Crystal	Method	Change in stacking fault energy per unit solute concentration [mJ/m² per at.%]	Stacking-fault formation energy per unit area in the pure metal [mJ/m²]	Volume change per solute atom [Å³]
Ba in the Cu matrix	DFT-r2SCAN	-7.21	51.1	25.4